| formula | space group | functional | result |
|---|---|---|---|
| V₃MoC₄ (vanadium molybdenum carbide) | #139 | DFT (PBEsol) | conventional cell volume (Z = 2) 145.9 Å³; volume per atom 9.122 Å³ |
| Eu(SO₄)F | #62 | r2SCAN meta-GGA | conventional cell volume (Z = 4) 389.5 Å³ |
| RbKAlF₅ (rubidium potassium aluminum fluoride) | #47 | TM | conventional cell volume (Z = 1) 132.8 Å³; volume per atom 16.59 Å³ |
| AuO2 | P42/mnm | DFT (PBEsol) | conventional cell volume 70.32 Å³; number of atoms in the cell 6; volume per atom 11.72 Å³ |
| Sc₂TiIr₅B₂ (scandium titanium iridium boride) | #127 | DFT (PBEsol) | conventional cell volume 268.0 Å³; number of atoms in the cell 20 |
| YScO₃ (yttrium scandium oxide) | #167 | r2SCAN meta-GGA | conventional cell volume (hexagonal axes, Z = 6) 375.8 Å³ |
| Ti₂CCl₂ | #164 | r2SCAN+D3(BJ) | conventional cell volume 76.45 Å³; number of atoms in the cell 5 |
| SrCa(CO₃)₂ | #26 | r2SCAN meta-GGA | conventional cell volume 241.0 Å³; number of atoms in the cell 20; volume per atom 12.05 Å³ |
| V-Mo compound VMo | #65 | r2SCAN meta-GGA | conventional cell volume 57.82 Å³; number of atoms in the cell 4 |
| Zn₄Se₂STe | #121 | HSE06 hybrid DFT | conventional cell volume 377.9 Å³; number of atoms in the cell 16 |
| Fe3Co4Si | I4/mmm | r2SCAN meta-GGA | conventional cell volume 179.7 Å³; number of formula units Z 2 |
| YSc₂In₂N₅ (yttrium scandium indium nitride) | #12 | SevenNet-0 (machine-learned potential) | conventional cell volume 511.4 Å³; number of atoms in the cell 40; volume per atom 12.78 Å³ |
| Li₂CrO₃ (lithium chromium oxide) | #15 | r2SCAN+U | conventional cell volume (24 atoms) 237.1 Å³; volume per atom 9.880 Å³ |
| GaAl2 | C2/m | DFT (PBE) | conventional cell volume 206.5 Å³; number of atoms in the cell 12; volume per atom 17.21 Å³ |
| Cs2AgNbS4 | Fddd | r2SCAN+rVV10 | conventional cell volume 2030 Å³; number of formula units Z 8 |
| Co | #225 | DFT (PBEsol) | conventional cell volume (4 atoms) 41.51 Å³ |
| Na2Br3 | R-3c | r2SCAN meta-GGA | conventional cell volume (hexagonal axes, 30 atoms) 867.1 Å³; volume per atom 28.90 Å³ |
| Tb₄InSe₃ (terbium indium selenide) | #139 | r2SCAN+rVV10 | conventional cell volume 403.7 Å³; number of formula units Z 2; volume per atom 25.23 Å³ |
| SnGeSb₄Se₄Te₄ | #8 | rVV10 | conventional cell volume 858.3 Å³; number of atoms in the cell 28 |
| Ti-Nb-Mo compound TiNbMo₃ | #160 | LAK | conventional cell volume (hexagonal axes, Z = 3) 254.1 Å³ |
| Pd₁₂ZnSb₃ (palladium zinc antimonide) | #123 | r2SCAN meta-GGA | conventional cell volume 253.1 Å³; number of formula units Z 1; volume per atom 15.82 Å³ |
| LuAu2Al | Fm-3m | r2SCAN meta-GGA | conventional cell volume 300.0 Å³; number of atoms in the cell 16 |
| NaPb₂RhO₆ (sodium lead rhodium oxide) | #146 | r2SCAN meta-GGA | conventional cell volume (hexagonal axes) 391.5 Å³; number of formula units Z 3 |
| La₃OsO₇ (lanthanum osmium oxide) | #63 | r2SCAN meta-GGA | conventional cell volume 642.8 Å³; number of formula units Z 4 |